Computed values

hexagonal manganese rhodium phosphide (MnRhP) (space group P$\bar{6}$2m)
functional: r²SCAN
vibrational entropy at 50 K: 6.3 J/(mol K)
vibrational entropy at 100 K: 25.2 J/(mol K)
vibrational entropy at 200 K: 60.9 J/(mol K)
vibrational entropy at 298 K: 87.0 J/(mol K)
vibrational entropy at 600 K: 136.5 J/(mol K)
vibrational entropy at 1000 K: 174.3 J/(mol K)

Zr2TiGa2 (space group P4/mbm), (101) surface, 5.0 Å film
functional: PBEsol+DMFT
coefficient of the T-linear term in the electronic heat capacity: 10.555 mJ/(mol K²)

glassy La$_{15.9}$Ga$_{13.7}$Nb$_{7.4}$O$_{63}$
functional: r²SCAN+rVV10
remark: a learned potential made the glass
lattice vibrational entropy at 300 K: 2.69 k_B per atom
E$_{ZPE}$: 62.5 meV/atom

tetragonal V$_{2}$MoRu intermetallic (space group P4/mmm)
functional: PET-OMAD-S (machine-learned potential)
lowest optical phonon frequency at Γ (imaginary shown as negative): 137.2 1/cm
α$_{V}$/3 (300 K): 6.694 ppm/K
linear thermal expansion coefficient perpendicular to the c axis at 300 K: 5.891 ppm/K
linear expansion coefficient α$_{∥c}$ at 300 K: 8.301 ppm/K
thermodynamic Grüneisen parameter γ$_{th}$ at 300 K: 1.705
C$_{P}$(T = 300 K): 92.16 J/(mol K)